Formula; Symmetry; System; Functional; Average isomer shift relative to the SmPd3 source [mm/s]
Gd3ONS2; C2/m; 155Gd Mössbauer spectrum; DFT (r2SCAN); 0.49